{"compound": "matlockite-type SrClF", "space_group": "P4/nmm", "system": "interstitial Sr, in the growth that favours it most", "method": "r2SCAN with HSE06 band edges", "remark": "further charges may be stable", "defect formation energy at mid-gap [eV]": 1.62}
{"compound": "In2Na2Te3S", "space_group": "C2", "method": "r2SCAN+rVV10 shifted to the HSE06 gap", "index of refraction at 589 nm along a principal axis tilted 12° from a": 2.64, "refractive index for 589 nm light polarised parallel to the b-axis": 2.65, "principal refractive index at 589 nm (axis inclined 20° to c)": 2.71}
{"compound": "In3Y2Ba", "space_group": "P4/mmm", "method": "r²SCAN", "bulk modulus [GPa]": 46}
{"compound": "amorphous Al86Hf14 oxide", "method": "r2SCAN+rVV10", "remark": "a learned potential made the glass", "density [g/cc]": 4.35}
{"compound": "AuZr on amorphous Al2O3", "method": "r2SCAN with HSE06 band edges", "remark": "a learned potential made the glass; doubtful", "Schottky barrier Φp [eV]": 4.54}
{"compound": "PaTlF6", "space_group": "R-3m", "method": "r²SCAN", "number of 6s electrons per thallium atom in filled states": 1.9, "normalized first moment of the occupied Tl 6s projected density of states about the VBM [eV]": -1.42, "number of 6p electrons per thallium atom in filled states": 0.3, "normalized first moment of the occupied Tl 6p projected density of states about the VBM [eV]": -3.41, "number of 6d electrons per protactinium atom in filled states": 1.3, "normalized first moment of the occupied Pa 6d projected density of states about the VBM [eV]": -3.73}
{"compound": "YSr2LiTe4", "space_group": "P2/m", "method": "r2SCAN + spin-orbit coupling", "spin-orbit-induced spin splitting in the valence band [meV]": 0.00, "spin-splitting coefficient αVB [eV Å]": 0.00, "conduction-band spin splitting [meV]": 0.00, "spin-splitting coefficient αCB [eV Å]": 0.00}
{"compound": "AuAg2K2", "space_group": "Immm", "method": "r²SCAN", "Re εr at 633 nm wavelength": -5.8, "imaginary permittivity ε″ at 633 nm": 6.7}
{"compound": "Pt8Pd2Ru", "space_group": "C2/m", "method": "r2SCAN + spin-orbit coupling", "spin-only saturation magnetization μ₀M_s [T]": 0.35}
{"compound": "VAg3S4", "space_group": "Pmn2_1", "method": "r²SCAN", "C11 [GPa]": 63.2, "C12 [GPa]": 47.5, "C13 [GPa]": 53.7, "C22 [GPa]": 66.9, "C23 [GPa]": 55.3, "C33 [GPa]": 99.4}
{"compound": "HfLi2Rb2Se4", "space_group": "C2/m", "method": "r2SCAN+rVV10 shifted to the HSE06 gap", "refractive index at 589 nm for light polarized along c": 2.43, "n(589 nm) for E ⊥ bc": 2.56, "refractive index for 589 nm light polarised parallel to the b-axis": 2.90}
{"compound": "Ga2Zn2MgLa", "space_group": "P-3m1", "method": "r²SCAN", "cell volume per atom [Å^3/atom]": 19.9}
{"compound": "PtNi2F8", "space_group": "C2/m", "method": "r2SCAN+U", "formation energy per atom [eV atom⁻¹]": -1.91}
{"compound": "Al2LiNaTe4", "space_group": "I-4", "method": "GGA-PBEsol", "Debye temperature derived from elastic moduli [K]": 152.5}
{"compound": "Sn2Sr6Ge", "space_group": "P-62m", "method": "r²SCAN", "remark": "metallic, and in good metals electrons carry most of the heat", "Pugh's ductility index (B/G)": 1.54, "longitudinal sound velocity [km/s]": 3.64, "shear wave velocity [km/s]": 2.14, "average speed of sound [km/s]": 2.37, "θD [K]": 212, "κph,min [W/(m K)]": 0.40}
{"compound": "CsBiMnCl6", "space_group": "P312", "method": "r2SCAN+U+rVV10", "electron band mass [m_e]": 1.70}
{"compound": "Ba6Al4B14O33", "space_group": "P-1", "method": "HSE06+D3", "computed minimum direct band gap [eV]": 6.40}
{"compound": "MnCr4Nb5", "space_group": "P4/mmm", "method": "r²SCAN", "ε2 at 3 eV excluding the intraband (Drude) term": 28, "ε2 at 5 eV excluding the intraband (Drude) term": 17}
{"compound": "B6C", "space_group": "R-3m", "system": "holes", "method": "r2SCAN + spin-orbit coupling", "remark": "The undoped crystal's own electrons and holes change the coefficient by 10 μV/K or more up to 10²¹ per cm³ at 300 K, up to 10²¹ at 600 K and up to 10²¹ at 900 K, and the second set's often at heavier doping and lower temperature too. Those values hang on the overlap, and on giving electrons and holes the same relaxation time. r2SCAN can close a real gap", "S at carrier concentration 1e+18 cm⁻³ and T = 300 K [μV K⁻¹]": 47, "S at carrier concentration 1e+19 cm⁻³ and T = 300 K [μV K⁻¹]": 47, "S at carrier concentration 1e+20 cm⁻³ and T = 300 K [μV K⁻¹]": 51, "S at carrier concentration 1e+21 cm⁻³ and T = 300 K [μV K⁻¹]": 56}
{"compound": "SnRhS(11-1) surface", "space_group": "P2_1/c", "method": "r2SCAN+rVV10", "remark": "may be polar", "surface energy σ [J/m^2]": 1.38}
{"compound": "bilayer with WSTe on top of phosphorene", "method": "r2SCAN+rVV10 with HSE06 band edges", "conduction band lineup (WSTe measured from phosphorene) [eV]": 0.785}
{"compound": "fergusonite NbYbO4", "method": "r²SCAN", "C46 [GPa]": -1.9}
{"compound": "CuTiSc", "space_group": "P4/nmm", "method": "r²SCAN", "ε2 at 0.5 eV excluding the intraband (Drude) term": 32, "ε2 at 0.75 eV excluding the intraband (Drude) term": 38, "ε2 at 1 eV excluding the intraband (Drude) term": 45, "ε2 at 1.25 eV excluding the intraband (Drude) term": 33, "ε2 at 1.5 eV excluding the intraband (Drude) term": 21, "ε2 at 2 eV excluding the intraband (Drude) term": 20}
{"compound": "MgAgF3", "space_group": "Pnma", "method": "r²SCAN", "remark": "without LO-TO splitting", "highest phonon wavenumber at q = 0 (without LO–TO splitting) [cm-1]": 499}
{"compound": "HfNb5", "space_group": "C2/m", "method": "PET-OMat-S (machine-learned potential)", "softest optical mode frequency at q = 0 (negative if unstable) [cm-1]": 92.12}
{"compound": "PtAsBr", "space_group": "P4_2/mmc", "method": "r2SCAN+rVV10", "shortest Pt–As bond length [Å]": 2.45, "shortest Pt–Br bond length [Å]": 2.61}
{"compound": "VRhMnO6", "space_group": "P-31c", "method": "HSE", "computed minimum direct band gap [eV]": 1.75}
{"compound": "Hf6CoGe2", "space_group": "P-62m", "method": "r²SCAN", "density of states at the Fermi level with spin-orbit coupling [per eV per atom]": 0.86}
{"compound": "NbFe4Pd", "space_group": "F-43m", "method": "GGA-PBEsol", "computed band gap [eV]": 0.00}
{"compound": "SnAu2S3", "space_group": "Cmc2_1", "method": "r2SCAN+rVV10", "energy above hull (E_hull) [meV/atom]": 94, "E_coh per atom [eV atom⁻¹]": 3.58, "density [g/cc]": 6.77, "energy of formation including the spin-orbit interaction [eV atom⁻¹]": -0.178}
{"compound": "KClF6", "space_group": "R-3", "method": "HSE", "computed minimum direct band gap [eV]": 4.52, "computed band gap with SOC [eV]": 4.48}
{"compound": "Zn4Au2Mg", "space_group": "P4_2/mnm", "method": "r²SCAN", "unsigned quadrupole coupling constant (QCC) of Zn [MHz]": 13.5, "max. NQR freq. (Zn) [MHz]": 3.95}